- NaHSe in P2₁/m, no. 11: HSE06 hybrid DFT formation energy per atom -0.66 eV per atom [measured: NaHSe (phase not stated): formation enthalpy -27.8 kcal/mol (298 K)]